DFT results

P42/mnm GeO2(100) on P63/mmc SrCuAs(0001), fit 3 by r²SCAN+rVV10 with HSE06 band edges -> valence offset (film less substrate) -3.80 eV, conduction offset (film less substrate) -0.579 eV
GdAlO3(100) with a ScAlO3(001) overlayer by r²SCAN+rVV10 with HSE06 band edges (remark: 4f levels left out) -> valence offset (film less substrate) 0.573 eV, conduction offset (film less substrate) 0.272 eV
R-3 NiTiO3(10-11) on Pca21 HfO2(100) by r²SCAN+rVV10 with HSE06 band edges -> valence offset (film less substrate) 0.33 eV, conduction offset (film less substrate) -1.54 eV
CaMg2N2(0001) with a CdTe(111)B overlayer by r²SCAN+rVV10 with HSE06 band edges -> valence offset (film less substrate) -0.652 eV, conduction offset (film less substrate) -2.67 eV
c-BN(110) with a B6P(10-11) overlayer by r²SCAN+rVV10 with HSE06 band edges -> valence offset (film less substrate) 0.644 eV, conduction offset (film less substrate) -1.95 eV
SrTiO3(110) with a Sr3As4(010) overlayer by r²SCAN+rVV10 with HSE06 band edges -> valence offset (film less substrate) 3.00 eV, conduction offset (film less substrate) 0.80 eV
InGaSb2(112) [zincblende (110)] with a ZnTe(110) overlayer by r²SCAN+rVV10 with HSE06 band edges (remark: not checked against measurements) -> valence offset (film less substrate) -0.76 eV, conduction offset (film less substrate) 1.16 eV
P63/mmc K3As(0001) on Immm Li2PdO2(011) by r²SCAN+rVV10 with HSE06 band edges -> valence offset (film less substrate) 1.96 eV, conduction offset (film less substrate) -0.56 eV
Rb2Te(110) with a BaZrO3(110) overlayer by r²SCAN+rVV10 with HSE06 band edges -> valence offset (film less substrate) -2.15 eV, conduction offset (film less substrate) 0.00689 eV
Li2PdO2(001) with a monoclinic Ga2O3(100) overlayer by r²SCAN+rVV10 with HSE06 band edges -> valence offset (film less substrate) -1.60 eV, conduction offset (film less substrate) -0.68 eV
tetragonal GeO2(100) with an As2Te3(001) overlayer by r²SCAN+rVV10 with HSE06 band edges -> valence offset (film less substrate) 3.95 eV, conduction offset (film less substrate) 0.867 eV
AlGaAs2(100) [zincblende (110)] with an AlP(110) overlayer by r²SCAN+rVV10 (remark: not checked against measurements) -> valence offset (film less substrate) -0.91 eV, conduction offset (film less substrate) -0.40 eV
P3121 Te(10-10) on P42/mnm SnO2(101) by r²SCAN+rVV10 with HSE06 band edges -> valence offset (film less substrate) 2.81 eV, conduction offset (film less substrate) 0.372 eV
InP(110) with a BaTe2(101) overlayer by r²SCAN+rVV10 with HSE06 band edges -> valence offset (film less substrate) 0.433 eV, conduction offset (film less substrate) 0.131 eV
Ag3AsSe3(11-20) with a BaMg2P2(10-11) overlayer, coincidence cell 2 by r²SCAN+rVV10 with HSE06 band edges -> valence offset (film less substrate) -0.397 eV, conduction offset (film less substrate) 0.0126 eV
Si(110) with a PbO(100) overlayer by r²SCAN+rVV10 with HSE06 band edges -> valence offset (film less substrate) -0.932 eV, conduction offset (film less substrate) 0.851 eV